First-principles data

| Formula | Space group | Case | Functional | λ | Mean free path of electrons at 300 K [nm] | experiment |
|---|---|---|---|---|---|---|
| CsCl-type CuSc | - | - | PBEsol | 0.423 | 4.605 | - |
| Al | Fm-3m | at 20 GPa | r2SCAN | 0.209 | 57.39 | Al (Fm-3m) at ambient pressure: electron–phonon coupling constant = 0.38 (by McMillan's formula) |
| B2 AgSc | No. 221 | - | r2SCAN | 0.380 | 5.446 | - |
| cubic lutetium dihydride | - | at 8 GPa | PBEsol | 0.257 | 12.71 | - |
| B2 AlRu | - | - | PBEsol | 0.369 | 8.809 | - |